Simulation summary

When Be₃Fr₂S₄ in Ibam, No. 72 is calculated with r2SCAN, the theoretical least direct gap is 3.48 eV, the theoretical band gap with spin-orbit coupling is 3.33 eV and the theoretical least direct gap with spin-orbit coupling is 3.49 eV.

When BaFeN3 in C2/m is calculated with r2SCAN, the states at the Fermi level per eV per atom of its element (Ba 5d) is 0.080, the states at the Fermi level per eV per atom of its element (Fe 3d) is 0.51 and the states at the Fermi level per eV per atom of its element (N 2p) is 0.090.

When In₂S₁₅ in R3, No. 146 is calculated with HSE06, the net magnetic moment is 0.00 μB/atom.

When GaInLi₂Se₄ in I-4, No. 82 (lattice fixed to that of Li₂InGaS₄) is calculated with r2SCAN, the lowest optical phonon at the zone centre (negative if imaginary) is 55.69 cm⁻¹.